[r2SCAN] Na2S4O6·2H2O (C2): vibrational free energy at 50 K = 128 meV/atom, vibrational free energy at 100 K = 126 meV/atom, vibrational free energy at 200 K = 115 meV/atom, vibrational free energy at 298 K = 97 meV/atom, vibrational free energy at 600 K = 13 meV/atom, vibrational free energy at 1000 K = -148 meV/atom
[r2SCAN+rVV10] thorium nitride iodide (ThNI) (P4/nmm): vibrational free energy at 50 K = 41 meV/atom, vibrational free energy at 100 K = 36 meV/atom, vibrational free energy at 200 K = 15 meV/atom, vibrational free energy at 298 K = -16 meV/atom, vibrational free energy at 600 K = -149 meV/atom, vibrational free energy at 1000 K = -384 meV/atom
[r2SCAN+U] MnVP2O8F2 (P-1): vibrational free energy at 50 K = 88 meV/atom, vibrational free energy at 100 K = 87 meV/atom, vibrational free energy at 200 K = 80 meV/atom, vibrational free energy at 298 K = 66 meV/atom, vibrational free energy at 1000 K = -156 meV/atom
[r2SCAN+rVV10] HfCs2S3 (Cmcm): vibrational free energy at 50 K = 26 meV/atom, vibrational free energy at 100 K = 19 meV/atom, vibrational free energy at 200 K = -8 meV/atom, vibrational free energy at 298 K = -46 meV/atom, vibrational free energy at 600 K = -206 meV/atom, vibrational free energy at 1000 K = -476 meV/atom